DFT results

| Compound | Space group | System | Method | Result |
|---|---|---|---|---|
| Cs2CuCl | Cmcm | - | r²SCAN | lowest optical-branch frequency at the BZ center (negative for an imaginary mode) 12.78 1/cm |
| Zr5Al3C | P63/mcm | (20-21) surface | r²SCAN | surface energy γ 1.96 J m-2 |
| Zn3Co2Fe12O24 | Imm2 | - | r2SCAN+U | electric field gradient Vzz at Co -16.1 ×10²¹ V/m²; EFG asymmetry (Co) 0.00; Co quadrupolar coupling magnitude 163 MHz; highest ν_NQR(Co) 35.0 MHz |
| C9H20Br5N | I-4 | - | r2SCAN+rVV10 and r2SCAN | electron Fröhlich parameter αe 3.12; conduction-band polaron binding energy 45 meV; polaron effective mass m*p (electron) 1.7 m_0; dimensionless Fröhlich hole–phonon coupling constant 5.94; averaged LO-phonon energy ELO 14 meV |
| ZrFe4Si2 | P4_2/mnm | - | GGA-PBEsol | bulk modulus B0 199 GPa |
| Ta2CrMn3 | R-3m | - | optPBE-vdW | mean density of states in a window of roughly ±0.4 eV centred on EF 1.210 states/eV per atom; spin polarization near the Fermi level 10.80 %; largest single-site spin moment (m_max) 1.208 μ_B |
| K2Pu2HfSe6 | C2/m | - | r2SCAN+rVV10 | electron effective mass along the a axis 26 m_0; effective electron mass in the b direction 50 m_0 |
| 1L-MoSi2N4/Os (10-10) | - | - | r2SCAN+rVV10 | work of adhesion W_adh for rigid separation 0.526 J m-2; monolayer–substrate separation 2.982 Å; contact work function 5.166 eV; VL shift on addition of the two-dimensional layer -1.155 eV |